crystal  symmetry  functional  result
cubic HfPtSn  No. 216  r2SCAN meta-GGA  largest electro-optic tensor element rij 0.59 pm/V; largest product of the cubed refractive index and the Pockels coefficient 33.1 pm/V; max. EO figure of merit n³r/εr (εr parallel to the field) 1.77 pm/V; index of refraction (n) 3.835
tetragonal La4Cu4O4Se3S  No. 99  r2SCAN meta-GGA  largest electro-optic tensor element rij 0.61 pm/V; largest product of the cubed refractive index and the Pockels coefficient 10.8 pm/V; max. EO figure of merit n³r/εr (εr parallel to the field) 0.51 pm/V
orthorhombic HgCd2S3  No. 36  r2SCAN and r2SCAN+rVV10  largest electro-optic tensor element rij 6.94 pm/V; largest product of the cubed refractive index and the Pockels coefficient 112 pm/V; max. EO figure of merit n³r/εr (εr parallel to the field) 9.20 pm/V
ZnInAlS4  I-4  r2SCAN meta-GGA  largest electro-optic tensor element rij 3.15 pm/V; largest product of the cubed refractive index and the Pockels coefficient 36.2 pm/V; max. EO figure of merit n³r/εr (εr parallel to the field) 4.34 pm/V
hexagonal Ba3As2P  No. 189  r2SCAN and r2SCAN+rVV10  largest electro-optic tensor element rij 0.01 pm/V; largest product of the cubed refractive index and the Pockels coefficient 0.19 pm/V; max. EO figure of merit n³r/εr (εr parallel to the field) 0.02 pm/V